{"compound": "La2SnTe3", "space_group": "P-4m2, no. 115", "method": "GGA-PBEsol", "density [g/cm³]": 7.09, "states at Fermi level [per eV per atom]": 0.24}
{"compound": "KTlO2", "space_group": "R-3m", "method": "r²SCAN+rVV10", "density [g/cm³]": 7.39, "energy above competing phases [meV/atom]": -149, "cohesive energy [eV/atom]": 3.47}
{"compound": "CaTe3", "space_group": "P21/m, no. 11", "method": "optB86b-vdW", "density [g/cm³]": 5.68, "energy above competing phases [meV/atom]": 129, "states at Fermi level [per eV per atom]": 0.55}
{"compound": "NaB2CO5", "space_group": "P1, no. 1", "method": "r2SCAN meta-GGA", "density [g/cm³]": 1.77, "energy above competing phases [meV/atom]": 51, "cohesive energy [eV/atom]": 6.05}
{"compound": "Ni2Al2O5", "space_group": "C2/m, no. 12", "method": "r²SCAN+U", "density [g/cm³]": 4.97, "energy above competing phases [meV/atom]": 77}
{"compound": "Sr2HfGeO6", "space_group": "I4/m, no. 87", "method": "r2SCAN meta-GGA", "density [g/cm³]": 7.06, "energy above competing phases [meV/atom]": 7, "cohesive energy [eV/atom]": 6.17}
{"compound": "YCo2B2", "space_group": "Fddd, no. 70", "method": "r2SCAN meta-GGA", "density [g/cm³]": 6.38, "cohesive energy [eV/atom]": 5.67, "states at Fermi level [per eV per atom]": 0.411}
{"compound": "titanium dioxide (TiO2)", "space_group": "Fd-3m, no. 227", "experimental value": "TiO2 (phase not stated): density 4.24 g/cm³ (ceramic, true density); TiO2 (rutile, P42/mnm): cohesive energy 6.5805 eV per atom (0 K)", "method": "r2SCAN meta-GGA", "density [g/cm³]": 1.83, "energy above competing phases [meV/atom]": 137, "cohesive energy [eV/atom]": 6.64}
{"compound": "lead metatantalate (PbTa2O6)", "space_group": "P4/mmm, no. 123", "system": "spin-unpolarized", "method": "r2SCAN meta-GGA", "density [g/cm³]": 8.86, "cohesive energy [eV/atom]": 6.71}
{"compound": "CaFeF6", "space_group": "C2, no. 5", "method": "r²SCAN+U", "density [g/cm³]": 3.17}
{"compound": "Cs2Ag2F13", "space_group": "P-1", "method": "r2SCAN meta-GGA", "density [g/cm³]": 4.08, "energy above competing phases [meV/atom]": 45, "cohesive energy [eV/atom]": 2.49}
{"compound": "rock-salt PbSe", "space_group": "Fm-3m", "experimental value": "density 8.1 g/cm³ (clausthalite, cubic, single crystal), cohesive energy 523 kJ/mol (heats of formation)", "method": "GGA-PBE", "density [g/cm³]": 7.92, "energy above competing phases [meV/atom]": -321, "cohesive energy [eV/atom]": 3.35}
{"compound": "clinopyroxene CaMnSi2O6", "experimental value": "density 3.56 g/cm³ (johannsenite)", "method": "r²SCAN+U", "density [g/cm³]": 3.54, "energy above competing phases [meV/atom]": -7}
{"compound": "Y2Co3Si8", "space_group": "I4mm", "method": "r2SCAN meta-GGA", "density [g/cm³]": 5.02, "energy above competing phases [meV/atom]": 52, "cohesive energy [eV/atom]": 5.11, "states at Fermi level [per eV per atom]": 0.25}
{"compound": "defect chalcopyrite mercury gallium telluride", "experimental value": "density 6.42 g/cm³ (tetragonal defect chalcopyrite type, directly measured density), a = 6.025 Å (tetragonal defect chalcopyrite type)", "method": "GGA-PBEsol", "density [g/cm³]": 6.440, "mean distance to the nearest neighbour [Å]": 2.661, "lattice constant a [Å]": 6.095, "lattice constant c [Å]": 11.80, "mean distance from the Hg site to its 4 nearest neighbours [Å]": 2.816}
{"compound": "K3O(OH)", "space_group": "R3c, no. 161", "method": "r2SCAN meta-GGA", "density [g/cm³]": 2.33, "energy above competing phases [meV/atom]": 37, "cohesive energy [eV/atom]": 3.03}
{"compound": "Y2IrI2", "space_group": "P63/mmc, no. 194", "method": "r²SCAN+rVV10", "density [g/cm³]": 6.67, "energy above competing phases [meV/atom]": 160, "cohesive energy [eV/atom]": 4.96, "states at Fermi level [per eV per atom]": 0.55}
{"compound": "YZr", "space_group": "Pm-3m, no. 221", "method": "GGA-PBE", "density [g/cm³]": 5.53, "energy above competing phases [meV/atom]": 294, "cohesive energy [eV/atom]": 4.90, "states at Fermi level [per eV per atom]": 2.18}
{"compound": "FeBe2", "space_group": "P-62m, no. 189", "experimental value": "FeBe2 (P63/mmc): density 4.632 g/cm³ (X-ray density)", "method": "GGA-PBE", "density [g/cm³]": 4.89, "energy above competing phases [meV/atom]": 137, "cohesive energy [eV/atom]": 4.26, "states at Fermi level [per eV per atom]": 0.23}
{"compound": "scandium bromide (ScBr3)", "space_group": "C2/c, no. 15", "experimental value": "ScBr3 (R-3): density 3.93 g/cm³, cohesive energy 3.68 eV per atom (heats of formation)", "method": "r²SCAN+rVV10", "density [g/cm³]": 4.00, "cohesive energy [eV/atom]": 4.07}
{"compound": "Nb2B5", "space_group": "C2/m, no. 12", "method": "GGA-PBE", "density [g/cm³]": 5.93, "cohesive energy [eV/atom]": 7.11, "states at Fermi level [per eV per atom]": 0.11}
{"compound": "Mg2Tl", "space_group": "Pnma", "experimental value": "Mg2Tl (Fe2P type, P-62m): density 6.05 g/cm³ (powder, X-ray density)", "method": "r2SCAN meta-GGA", "density [g/cm³]": 6.11, "energy above competing phases [meV/atom]": -2, "cohesive energy [eV/atom]": 1.89, "states at Fermi level [per eV per atom]": 0.34}
{"compound": "K2C2O5", "space_group": "Imm2", "method": "r2SCAN meta-GGA", "density [g/cm³]": 2.21, "energy above competing phases [meV/atom]": 22, "cohesive energy [eV/atom]": 5.17}
{"compound": "KCaBN2", "space_group": "I4mm, no. 107", "method": "r2SCAN meta-GGA", "density [g/cm³]": 2.49, "cohesive energy [eV/atom]": 4.68}